Crystal	Theory	Remark	Phononic thermal conductivity kph at 300 K [W/(m·K)]
a-Co74Ga5P21	r2SCAN meta-GGA	a learned potential made the glass; this method failed its lab check	0.82